Computed values

U2CeK3Te6 in No. 12 was studied in r2SCAN+rVV10, where its K 3p PDOS per atom integrated over occupied states equals 6.0, its VBM-referenced center of mass of the occupied K 3p partial DOS equals -14.76 eV, its Ce 5d PDOS per atom integrated over occupied states equals 1.8, its Ce 4f PDOS per atom integrated over occupied states equals 1.2, its VBM-referenced center of mass of the occupied Ce 4f partial DOS equals -0.54 eV and its U 6d PDOS per atom integrated over occupied states equals 2.0.
Within r2SCAN+rVV10 with HSE06 band edges, tetragonal BaMoO4 (112) deposited on rhombohedral Bi2Se3 (0001) is found to have a valence band lineup (BaMoO4 measured from Bi2Se3) of -2.53 eV and a conduction band lineup (BaMoO4 measured from Bi2Se3) of 2.77 eV.
Within r2SCAN with HSE06 band edges, N on O's site in moganite (SiO2) in C2/c (site 8f at 0.21 0.43 0.69, in the growth that favours it most) is found to have a formation energy with the Fermi level at midgap of 2.40 eV.
Mg2SiGeO6 in No. 1 was studied in HSE06@PBE, where its calculated direct band gap equals 2.514 eV.
Within PBEsol+D3, TlBa2NaI6 in No. 146 (remark: doubtful: it includes the strain energy of another functional's geometry) is found to have a ΔEf of -1.8 eV atom⁻¹.
The (021) surface of SrCa3O4 in Cmmm was studied in r2SCAN, where its surface ionisation energy equals 4.0 eV.
Within r2SCAN, the (10-11) face of Sn2Ba in No. 164 (outermost layer Sn, subsurface Ba) is found to have a perpendicular relaxation of the outermost tin atoms away from the slab's central plane of -0.13 Å.
NiRbI3 in No. 194 was studied in r2SCAN+U+rVV10, where its first-neighbor distance r(Ni–I) equals 2.77 Å and its first-neighbor distance r(Rb–I) equals 3.93 Å.
La2MgBaO5 in No. 71 was studied in OFR2, where its calculated direct band gap equals 2.908 eV.
Within r2SCAN, AgRh5Mg6 in No. 65 is found to have a plasma energy ħω_p of 5.15 eV, a Fermi velocity vF (rms) of 6.17 ×10⁵ m/s, a bulk resistivity × electron mean free path of 12.4 ×10⁻¹⁶ Ω m², a smallest intraband plasma frequency of 4.70 eV, a largest principal plasma frequency of 5.48 eV and a resistivity–mean free path product along the best axis of 11.2 ×10⁻¹⁶ Ω m².
Ibam SiS2(110) on P63/mmc MoTe2(0001), fit 2 was studied in r2SCAN+rVV10 with HSE06 band edges, where its valence band lineup (SiS2 measured from MoTe2) equals -1.80 eV and its conduction band lineup (SiS2 measured from MoTe2) equals 0.868 eV.
Co2CuO4 in No. 141 was studied in r2SCAN+U, where its largest atom-resolved magnetic moment equals 0.63 Bohr magnetons.